Calculated properties

Calculations on I-42d ZnSnAs2(101) on I-42d AgInS2(101), fit 2 with r2SCAN+rVV10 yield a separation work of 0.80 J m-2 and a minimum distance across the interface of 2.33 Å.